DFT results

| compound | space group | functional | frequency of the lowest Γ-point optical mode (negative values denote imaginary frequencies) [cm⁻¹] | α_V/3 (300 K) [ppm/K] | mode-averaged Grüneisen parameter at T = 300 K | C_p at 300 K [J/(mol K)] | entropy S at T = 298.15 K [J/(mol K)] |
|---|---|---|---|---|---|---|---|
| Y2ZrP3 | I4/mmm | r2SCAN meta-GGA | 106.5 | 9.191 | 1.625 | 138.54 | 169.44 |